Calculated properties

Within r2SCAN + spin-orbit coupling, p-type carriers in NiAs-type baria (P6_3/mmc, #194) is found to have a (PF/τ)_max (300 K) of 42 ×10¹⁰ W/(m K² s), a (PF/τ)_max (600 K) of 91 ×10¹⁰ W/(m K² s) and a (PF/τ)_max (900 K) of 110 ×10¹⁰ W/(m K² s).

Within HSE06 + spin-orbit coupling, conduction electrons in MgSn(PO4)2 (C2/m, #12) is found to have a (PF/τ)_max (300 K) of 3.1 ×10¹⁰ W/(m K² s), a (PF/τ)_max (600 K) of 8.4 ×10¹⁰ W/(m K² s) and a (PF/τ)_max (900 K) of 15 ×10¹⁰ W/(m K² s).

P-type carriers in P-aurous bromide was studied in r2SCAN + spin-orbit coupling, where its (PF/τ)_max (300 K) equals 25 ×10¹⁰ W/(m K² s), its (PF/τ)_max (600 K) equals 52 ×10¹⁰ W/(m K² s) and its (PF/τ)_max (900 K) equals 75 ×10¹⁰ W/(m K² s).

Conduction electrons in BaMgF4 (barium magnesium tetrafluoride) (Cmc2_1, #36) was studied in r2SCAN + spin-orbit coupling, where its (PF/τ)_max (300 K) equals 3.1 ×10¹⁰ W/(m K² s), its (PF/τ)_max (600 K) equals 8.4 ×10¹⁰ W/(m K² s) and its (PF/τ)_max (900 K) equals 15 ×10¹⁰ W/(m K² s).